an a-TiO2/Ga2AsSb stack was studied in r2SCAN with hybrid band edges (remark: a learned potential made the glass; this method failed its lab check), where its conduction band discontinuity (barrier for electrons) equals 0.909 eV and its valence band discontinuity (barrier for holes) equals 3.347 eV.
P63/mmc V2AlC(0001) on Pbcn BiVO4(001) was studied in r2SCAN+rVV10 with HSE06 band edges (remark: this method failed a lab check: a barrier's change between two metals on one substrate), where its n-SBH equals 0.846 eV and its p-SBH equals 2.70 eV.
Fm-3m Pb(110) on R-3c TeO3(01-12) was studied in r2SCAN+rVV10 with HSE06 band edges (remark: this method failed a lab check: a barrier's change between two metals on one substrate), where its n-SBH equals 0.0285 eV and its p-SBH equals 3.12 eV.
Within r2SCAN+rVV10 with HSE06 band edges, NbSi2 (0001) (P6_222) deposited on BN (0001) (P6_3/mmc) (remark: this method failed a lab check: a barrier's change between two metals on one substrate) is found to have an n-SBH of 2.49 eV and a p-SBH of 3.03 eV.
a PtCoO2 contact to c-BN (001) was studied in r2SCAN with HSE06 band edges (remark: this method failed its lab check), where its n-SBH equals 4.27 eV and its p-SBH equals 1.51 eV.
Within r2SCAN with HSE06 band edges, a Ca contact to InGaP2 (110) (remark: this method failed a lab check: a barrier's change between two contacts on one III–V crystal; this method failed a lab check: a barrier's change between two nitrides or other such compounds on Si or Ge) is found to have an n-SBH of 0.79 eV and a p-SBH of 0.95 eV.
Within r2SCAN+rVV10 with HSE06 band edges, V2AlC (0001) (P6_3/mmc) deposited on BN (0001) (P6_3/mmc), fit 2 (remark: this method failed a lab check: a barrier's change between two metals on one substrate) is found to have an n-SBH of 2.06 eV and a p-SBH of 3.46 eV.
Within r2SCAN+rVV10 with HSE06 band edges, Fe3Si (110) (Fm-3m) deposited on Sc2Se3 (001) (Fddd) (remark: this method failed a lab check: a barrier's change between two metals on one substrate) is found to have an n-SBH of 0.164 eV and a p-SBH of 1.08 eV.
TiN (100) (Fm-3m) deposited on FeSi (110) (P2_13), fit 3 was studied in r2SCAN+rVV10 with HSE06 band edges (remark: this method failed a lab check: a barrier's change between two metals on one substrate), where its n-SBH equals 0.788 eV and its p-SBH equals 0.668 eV.
Within r2SCAN with HSE06 band edges, a Sm contact to ZnTe (110) (remark: this method failed a lab check: a barrier's change between two contacts on one III–V crystal; this method failed a lab check: a barrier's change between two nitrides or other such compounds on Si or Ge; 4f levels left out) is found to have an n-SBH of 0.835 eV and a p-SBH of 1.12 eV.
a CrGe contact to Si (111) was studied in r2SCAN with HSE06 band edges, where its n-SBH equals 0.20 eV and its p-SBH equals 0.92 eV.
an α-FeSi2 contact to Si (001), with B segregated at the interface was studied in r2SCAN with HSE06 band edges (remark: this method failed its lab check), where its n-SBH equals 0.74 eV and its p-SBH equals 0.38 eV.